Formula; Space group; Method; Remark; Result
3C-SiC; F-43m; r²SCAN+D3(BJ); -; volume of the conventional unit cell (Z = 4) 82.41 Å³
Al3InSb4; P-43m, cubic; PBEsol; -; "volume of the conventional unit cell 244.4 Å³; number of formula units Z 1; volume per atom 30.55 Å³"
Th3Tl5; Cmcm, orthorhombic; MACE-MPA-0 (machine-learned potential); -; "volume of the conventional unit cell 920.6 Å³; number of atoms in the cell 32; volume per atom 28.77 Å³"
Mg2RhAu; Fm-3m; PBEsol; -; "volume of the conventional unit cell 250.7 Å³; number of atoms in the cell 16; volume per atom 15.67 Å³"
Bi3NbO7; P-1, triclinic; HSE06; -; "volume of the conventional unit cell 328.9 Å³; number of atoms in the cell 22"
LaY6Sc; P4/mmm; r2SCAN; -; "volume of the conventional unit cell 264.9 Å³; number of formula units Z 1"
N8TiV3Zr2; Cm, monoclinic; r²SCAN+D3(BJ); -; "volume of the conventional unit cell 273.3 Å³; number of formula units Z 2"
FeGa2HgSr; P4/mmm, tetragonal; PBEsol; "not the ground state; doubtful"; "volume of the conventional unit cell (Z = 1) 106.0 Å³; volume per atom 21.20 Å³"
PtAg3Sn4; P2/m; LDA; -; "volume of the conventional unit cell 171.6 Å³; number of formula units Z 1"
Ca5LiSnZn5; Imm2, orthorhombic; r2SCAN; -; "volume of the conventional unit cell 559.8 Å³; number of atoms in the cell 24"
IrPSb; Pbca, orthorhombic; r²SCAN+rVV10; -; volume of the conventional unit cell (24 atoms) 439.7 Å³
Ti4CuAg; P4/mmm; r2SCAN; -; volume of the conventional unit cell (Z = 1) 96.82 Å³
PtCuAl6; P4/mmm; r2SCAN; -; "volume of the conventional unit cell 118.0 Å³; number of formula units Z 1"
F8O5S4; P1, triclinic; r²SCAN+D4; -; "volume of the conventional unit cell 254.8 Å³; number of formula units Z 1"
Bi2SnTe4; R-3m; rev-vdW-DF2; -; "volume of the conventional unit cell (hexagonal axes, 21 atoms) 713.0 Å³; volume per atom 33.95 Å³"
GaRu3Ti2; P4/mmm, tetragonal; revTPSS; -; volume of the conventional unit cell (Z = 1) 83.52 Å³
Ge6Mn6Na; P6/mmm, hexagonal; PBE; -; volume of the conventional unit cell (13 atoms) 188.8 Å³
La5Mo4O16; P1, triclinic; r²SCAN+U; -; volume of the conventional unit cell (25 atoms) 333.8 Å³
Li2MgSe4Si; Pmn2_1, orthorhombic; r2SCAN; -; "volume of the conventional unit cell 377.9 Å³; number of formula units Z 2"
Sr4BiOsV6O22; P1; r2SCAN; -; "volume of the conventional unit cell 469.2 Å³; number of formula units Z 1; volume per atom 13.80 Å³"
Be3MgSeTe3; R3m; r2SCAN; -; "volume of the conventional unit cell (hexagonal axes) 569.4 Å³; number of formula units Z 3"
Ag2BaSe4Tl; I-42m, tetragonal; LDA; -; volume of the conventional unit cell (16 atoms) 412.3 Å³
Ag2InZr; P2/m, monoclinic; HSE06; -; volume of the conventional unit cell (Z = 1) 81.06 Å³
Cd4SeTe3; Pmm2, orthorhombic; PBEsol; -; "volume of the conventional unit cell 261.1 Å³; number of formula units Z 1"
Bi2Ge2Se4Te; P-3m1, trigonal; r²SCAN+D4; -; "volume of the conventional unit cell 243.5 Å³; number of atoms in the cell 9; volume per atom 27.06 Å³"
AgAlGeS4; P1, triclinic; r2SCAN; -; "volume of the conventional unit cell 474.6 Å³; number of atoms in the cell 21"
Ba5O2P2; Ima2, orthorhombic; r²SCAN+rVV10; -; "volume of the conventional unit cell 1108 Å³; number of atoms in the cell 36"
BaHgO2; P2_12_12, orthorhombic; PBEsol; -; "volume of the conventional unit cell 160.9 Å³; number of atoms in the cell 8; volume per atom 20.11 Å³"
SSeZn2; P3m1, trigonal; r2SCAN; -; "volume of the conventional unit cell 84.48 Å³; number of atoms in the cell 4"
Ag8CdGa8S32Zn15; I-4, tetragonal; r²SCANh; -; volume of the conventional unit cell (128 atoms) 2647 Å³
BiGaSe2; R-3m, rhombohedral; r²SCAN+rVV10; -; "volume of the conventional unit cell (hexagonal axes) 304.2 Å³; number of atoms in the cell 12"
Be2Ge; Fm-3m, cubic; MACE-MPA-0 (machine-learned potential); -; volume of the conventional unit cell (12 atoms) 152.4 Å³